Simulation summary

CaGa₄O₇ in C2/c (+2.4% [100] uniaxial strain) was studied in PBEsol (remark: doubtful), where its directionally averaged hole effective mass (harmonic mean) equals 1.643 m_e.

A rhodium-on-tin substitution (Rh_Sn) in Be₂SnGeP₄ in I4̄ was studied in r²SCAN, against HSE06's band edges, where its donor level below the CBM equals 1.12 eV, its acceptor level above the VBM equals 1.07 eV and its depth ΔE of the deepest defect level from the closer of E_c and E_v equals 0.55 eV.